Sc2Au4ZnIn (R-3m) | r²SCAN | energy above the convex hull: 27 meV per atom | atomization energy per atom: 3.86 eV per atom | DOS at E<sub>F</sub>: 0.44 per eV per atom | unenhanced Sommerfeld coefficient γ: 8.40 mJ/(mol K²) | calculated density: 12.01 g/cm^3 | formation energy with SOC: -0.675 eV per atom
intermetallic Y<sub>3</sub>AuZn (Cmcm, #63) | r²SCAN | energy above the convex hull: 67 meV per atom | atomization energy per atom: 3.96 eV per atom | DOS at E<sub>F</sub>: 0.66 per eV per atom | unenhanced Sommerfeld coefficient γ: 7.75 mJ/(mol K²) | calculated density: 7.02 g/cm^3 | formation energy with SOC: -0.527 eV per atom
intermetallic Mg<sub>2</sub>RhPd (P4/mmm, #123) | r²SCAN | energy above the convex hull: 0.0 meV per atom | atomization energy per atom: 3.88 eV per atom | DOS at E<sub>F</sub>: 0.26 per eV per atom | unenhanced Sommerfeld coefficient γ: 2.40 mJ/(mol K²) | calculated density: 7.09 g/cm^3
calcium gallium germanide Ca<sub>3</sub>Ga<sub>3</sub>Ge<sub>2</sub> (Cmcm, #63) | r²SCAN | energy above the convex hull: 52 meV per atom | atomization energy per atom: 3.42 eV per atom | DOS at E<sub>F</sub>: 0.29 per eV per atom | unenhanced Sommerfeld coefficient γ: 5.52 mJ/(mol K²) | calculated density: 4.23 g/cm^3